At the full matrix elements in PBEsol, on HSE06's bands level, BeSiP2 (space group I-42d) shows an electron mobility μe (full matrix elements) of 560 cm²/(V s).